DFT results

When orthorhombic ordered W0.4Mo0.6 [Fmmm] is calculated with DFT (r2SCAN), the cell volume V is 315.1 Å³ and the number of atoms in the cell is 20.
We ran DFT-PBEsol on trigonal Sc4Sb2SiP [P-3m1] and found that its cell volume V is 172.0 Å³, its number of atoms in the cell is 8 and its volume per atom is 21.50 Å³.
We ran DFT-PBEsol on monoclinic TaVC [Cm] and found that its cell volume V is 219.3 Å³ and its number of formula units Z is 6.
When CdZnGeO4 [Imma] is calculated with DFT (r2SCAN), the cell volume V is 325.1 Å³ and the number of atoms in the cell is 28.